When BaGa2(P2O7)2 (#2) is calculated with r²SCAN, the mean Bader basin volume (Ba) is 24.8 Å³, the mean Bader basin volume (Ga) is 6.7 Å³, the mean Bader basin volume (P) is 2.8 Å³ and the mean Bader basin volume (O) is 15.0 Å³.
When Na3TbEr2S6 (#12) is calculated with r²SCAN, the mean Bader basin volume (Na) is 9.3 Å³, the mean Bader basin volume (Tb) is 15.9 Å³, the mean Bader basin volume (Er) is 14.7 Å³ and the mean Bader basin volume (S) is 32.5 Å³.
We ran r²SCAN on Sc4HfNi5 (#123) and found that its mean Bader basin volume (Sc) is 10.9 Å³, its mean Bader basin volume (Hf) is 13.8 Å³ and its mean Bader basin volume (Ni) is 19.9 Å³.
We ran r2SCAN+U on Sr7CaMn5Ti3O24 (#8) and found that its mean Bader basin volume (Sr) is 14.8 Å³, its mean Bader basin volume (Ca) is 11.8 Å³, its mean Bader basin volume (Mn) is 6.6 Å³, its mean Bader basin volume (Ti) is 6.5 Å³ and its mean Bader basin volume (O) is 11.8 Å³.
We ran r²SCAN on Cs2TlTiOF5 (I4mm) and found that its mean Bader basin volume (Cs) is 34.7 Å³, its mean Bader basin volume (Tl) is 26.9 Å³, its mean Bader basin volume (Ti) is 6.8 Å³, its mean Bader basin volume (O) is 16.9 Å³ and its mean Bader basin volume (F) is 15.3 Å³.
We ran r2SCAN+rVV10 on NpBr4 (#13) and found that its mean Bader basin volume (Np) is 19.8 Å³ and its mean Bader basin volume (Br) is 38.6 Å³.
We ran r2SCAN+rVV10 on Li3Sr2Br7 (#36) and found that its mean Bader basin volume (Li) is 4.2 Å³, its mean Bader basin volume (Sr) is 19.7 Å³ and its mean Bader basin volume (Br) is 43.2 Å³.
When Cs2Rb3KF6 (#12) is calculated with r²SCAN, the mean Bader basin volume (Cs) is 34.6 Å³, the mean Bader basin volume (Rb) is 26.7 Å³, the mean Bader basin volume (K) is 21.3 Å³ and the mean Bader basin volume (F) is 18.5 Å³.
We ran r²SCAN on CaLa5Ga6 (#65) and found that its mean Bader basin volume (Ca) is 14.8 Å³, its mean Bader basin volume (La) is 24.8 Å³ and its mean Bader basin volume (Ga) is 29.7 Å³.
We ran r²SCAN on ScIr4Ge2 (P42/mnm) and found that its mean Bader basin volume (Sc) is 11.7 Å³, its mean Bader basin volume (Ir) is 18.5 Å³ and its mean Bader basin volume (Ge) is 13.2 Å³.
When FeCo3 (P4/mmm) is calculated with r²SCAN, the mean Bader basin volume (Fe) is 11.2 Å³ and the mean Bader basin volume (Co) is 11.1 Å³.
When beta-NaTiO(PO4) is calculated with r²SCAN, the mean Bader basin volume (Na) is 9.8 Å³, the mean Bader basin volume (Ti) is 6.9 Å³, the mean Bader basin volume (P) is 2.7 Å³ and the mean Bader basin volume (O) is 15.9 Å³.
When Ba2Ti6O13 (#12) is calculated with r2SCAN+U, the mean Bader basin volume (Ba) is 23.7 Å³, the mean Bader basin volume (Ti) is 7.3 Å³ and the mean Bader basin volume (O) is 13.6 Å³.
When WMo3Te4S4 (#187) is calculated with r2SCAN+rVV10, the mean Bader basin volume (W) is 13.7 Å³, the mean Bader basin volume (Mo) is 14.6 Å³, the mean Bader basin volume (Te) is 27.7 Å³ and the mean Bader basin volume (S) is 22.5 Å³.
We ran r2SCAN+rVV10 on Ba2La3Te6 (#12) and found that its mean Bader basin volume (Ba) is 29.6 Å³, its mean Bader basin volume (La) is 24.3 Å³ and its mean Bader basin volume (Te) is 51.7 Å³.
When LaAlV2O8 (#164) is calculated with r²SCAN, the mean Bader basin volume (La) is 18.8 Å³, the mean Bader basin volume (Al) is 3.1 Å³, the mean Bader basin volume (V) is 7.5 Å³ and the mean Bader basin volume (O) is 15.5 Å³.
When Cs2ReIBr5 (#107) is calculated with r2SCAN+rVV10, the mean Bader basin volume (Cs) is 37.0 Å³, the mean Bader basin volume (Re) is 15.3 Å³, the mean Bader basin volume (I) is 42.8 Å³ and the mean Bader basin volume (Br) is 36.4 Å³.
We ran r²SCAN on Zr3Pt2AuZn3 (#189) and found that its mean Bader basin volume (Zr) is 13.8 Å³, its mean Bader basin volume (Pt) is 24.8 Å³, its mean Bader basin volume (Au) is 23.3 Å³ and its mean Bader basin volume (Zn) is 14.7 Å³.
We ran r²SCAN on Nb2CP (#194) and found that its mean Bader basin volume (Nb) is 12.1 Å³, its mean Bader basin volume (C) is 11.8 Å³ and its mean Bader basin volume (P) is 18.7 Å³.
We ran r2SCAN+rVV10 on RbGeTaSe5 (#2) and found that its mean Bader basin volume (Rb) is 29.2 Å³, its mean Bader basin volume (Ge) is 15.1 Å³, its mean Bader basin volume (Ta) is 13.5 Å³ and its mean Bader basin volume (Se) is 33.1 Å³.
When ScIr4B (#191) is calculated with r²SCAN, the mean Bader basin volume (Sc) is 11.1 Å³, the mean Bader basin volume (Ir) is 18.0 Å³ and the mean Bader basin volume (B) is 6.2 Å³.
We ran r²SCAN on LaIn2Ge (P4/mmm) and found that its mean Bader basin volume (La) is 22.7 Å³, its mean Bader basin volume (In) is 25.9 Å³ and its mean Bader basin volume (Ge) is 26.8 Å³.
When CaTaAs2 (#166) is calculated with r²SCAN, the mean Bader basin volume (Ca) is 13.3 Å³, the mean Bader basin volume (Ta) is 15.3 Å³ and the mean Bader basin volume (As) is 27.9 Å³.
When BaSr3Ti4O12 (#107) is calculated with r²SCAN, the mean Bader basin volume (Ba) is 19.9 Å³, the mean Bader basin volume (Sr) is 15.7 Å³, the mean Bader basin volume (Ti) is 6.8 Å³ and the mean Bader basin volume (O) is 12.5 Å³.